Simulation summary

With r²SCAN+rVV10, we obtain for Sn(100) on top of VSi-terminated A15-structured V3Si(001) an interface separation energy of 2.42 J m⁻², a work of adhesion (capped at twice the metal surface energy) of 1.19 J m⁻², an angle of contact of 0 degrees and an interfacial spacing d of 2.25 Å.

With r²SCAN+rVV10, we obtain for Sm(0001) [P6_3/mmc]/Ti3Al(0001) [P6_3/mmc] a work of separation per unit area of 2.90 J m⁻², a minimum interfacial distance of 2.91 Å and a work function difference (Sm minus Ti3Al) of -1.05 eV.

Calculations on Bi6PoO12 (space group R-3, rhombohedral) with r²SCAN yield a modulus of rigidity of 28 GPa and an elastic modulus of 74 GPa.

With GGA-PBEsol, we obtain for ZnO (space group I4/m, tetragonal) (remark: doubtful) an ε(0) of 8.0. In experiments on ZnO (P63mc), the static permittivity is 8.75.

With r²SCAN, we obtain for Ti2Ge (space group I4/mcm, tetragonal) a bulk modulus K of 139 GPa.

With r²SCAN with HSE06's shift, we obtain for non-crystalline (Al2O3)0.439(TiO2)0.245(ZrO2)0.216(SiO2)0.101 (remark: a learned potential made the glass) a theoretical Tauc band gap of 4.526 eV and a refractive index at a wavelength of 633 nm of 1.890.

With r²SCAN+rVV10, we obtain for C8H26Br6O4S4Te (space group P-1, triclinic) an average volume per atom of 12.8 A^3/atom.

Calculations on AlV3O9 (space group C2/c, monoclinic) with r²SCAN+rVV10 yield a theoretical density of 2.90 g/cc, a signed distance to the hull of all other phases (positive above) of 25 meV atom⁻¹ and a cohesive energy per atom of 6.06 eV/atom.